Computed values

[MACE-MPA-0 (machine-learned potential)] Ga₂BAs₂Sb (I4̄m2): frequency of the lowest Γ-point optical mode (negative values denote imaginary frequencies) = 56.89 1/cm
[PBEsol] WVGeSi₃ (P4mm): frequency of the lowest Γ-point optical mode (negative values denote imaginary frequencies) = 151.4 1/cm, basal-plane resistivity due to electron-phonon scattering at 300 K = 14.27 uOhm cm, phonon resistivity ρph parallel to c at T = 300 K = 41.03 uOhm cm, electron-phonon coupling constant λ = 0.176, electron mean free path λ (300 K) = 11.67 nm
[PBEsol] B₂NP (P3m1), (0001) in-plane biaxial strain of -1.5%: frequency of the lowest Γ-point optical mode (negative values denote imaginary frequencies) = 268.8 1/cm
[SevenNet-0 (machine-learned potential)] MoRu₂Al (P4/mmm): frequency of the lowest Γ-point optical mode (negative values denote imaginary frequencies) = 87.30 1/cm
[PBEsol] MoP (P-6m2), +1.5% biaxial strain in the (10-10) plane: frequency of the lowest Γ-point optical mode (negative values denote imaginary frequencies) = 393.5 1/cm, electron-phonon coupling constant λ = 0.281, electron mean free path λ (300 K) = 10.40 nm
[vdW-DF-C09] rhombohedral NaN₃, R3̄m starting geometry: frequency of the lowest Γ-point optical mode (negative values denote imaginary frequencies) = 127.6 1/cm
[GFN1-xTB (tight binding)] InAl₂PAs₂ (I4̄m2): frequency of the lowest Γ-point optical mode (negative values denote imaginary frequencies) = 25.58 1/cm
[PBEsol] AuAg2In (P-3m1): frequency of the lowest Γ-point optical mode (negative values denote imaginary frequencies) = 48.83 1/cm, basal-plane resistivity due to electron-phonon scattering at 300 K = 5.752 uOhm cm, phonon resistivity ρph parallel to c at T = 300 K = 7.030 uOhm cm, electron-phonon coupling constant λ = 0.336, electron mean free path λ (300 K) = 15.92 nm
[PBEsol] W₂RuAl₅ (P4/mmm): frequency of the lowest Γ-point optical mode (negative values denote imaginary frequencies) = 55.49 1/cm
[PBEsol] Sc₂InGaN₄ (Cmmm): frequency of the lowest Γ-point optical mode (negative values denote imaginary frequencies) = 91.93 1/cm
[PET-OMAD-S (machine-learned potential)] NbVSi (P3m1): frequency of the lowest Γ-point optical mode (negative values denote imaginary frequencies) = 192.3 1/cm
[PBEsol] CsCl-type TiRu, (110) in-plane biaxial strain of +1%: frequency of the lowest Γ-point optical mode (negative values denote imaginary frequencies) = 218.6 1/cm, electron-phonon coupling constant λ = 0.141, electron mean free path λ (300 K) = 33.23 nm
[r2SCAN] hexagonal VB₂, ε = +1.5% along [112̄0], all other strain components zero: frequency of the lowest Γ-point optical mode (negative values denote imaginary frequencies) = 457.8 1/cm, electron-phonon coupling constant λ = 0.331, electron mean free path λ (300 K) = 8.955 nm
[MACE-MPA-0+D3(BJ) (machine-learned potential)] Pb2HfZrO6 (I4mm): frequency of the lowest Γ-point optical mode (negative values denote imaginary frequencies) = -86.76 1/cm
[PET-OMAD-S (machine-learned potential)] KLiH2S2 (P-4m2): frequency of the lowest Γ-point optical mode (negative values denote imaginary frequencies) = -244.8 1/cm
[PET-OMAD-S (machine-learned potential)] rock-salt TaC (Fm-3m), +0.8% biaxial strain in the (001) plane: frequency of the lowest Γ-point optical mode (negative values denote imaginary frequencies) = 536.5 1/cm